DFT results

Task: estimate the r2SCAN+D3(BJ) result for Hf5S3Se5Te2 (P3m1) (+3% biaxial strain in the (0001) plane) (remark: without LO-TO splitting).
Answer: highest phonon wavenumber at q = 0 (without LO–TO splitting) 294 cm-1

Task: estimate the r²SCAN result for Sc$_{2}$O$_{2}$Se (I4/mmm, no. 139).
Answer: convex hull distance ΔE$_{hull}$ 67 meV/atom, cohesive energy E$_{c}$ 6.41 eV atom⁻¹ and crystal density 4.52 g/cc

Task: estimate the r²SCAN result for FeCoB (Pnma).
Answer: net magnetization 1.52 T and spin polarisation at the Fermi level -36 %

Task: estimate the r2SCAN + SOC result for holes in PdO2 (Pnnm) (remark: The undoped crystal's own electrons and holes change the coefficient by 10 μV/K or more up to 10²⁰ per cm³ at 600 K and up to 10²¹ at 900 K, and the second set's often at heavier doping and lower temperature too. Those values, of which some even have their sign reversed, hang on the gap, and on giving electrons and holes the same relaxation time. r2SCAN usually makes a gap too narrow. HSE06 gives these bands a gap of 1.41 eV).
Answer: thermoelectric power at 300 K and a carrier density of 1e+18 cm⁻³ 650 μV K⁻¹, thermoelectric power at 300 K and a carrier density of 1e+19 cm⁻³ 456 μV K⁻¹, thermoelectric power at 300 K and a carrier density of 1e+20 cm⁻³ 273 μV K⁻¹ and thermoelectric power at 300 K and a carrier density of 1e+21 cm⁻³ 155 μV K⁻¹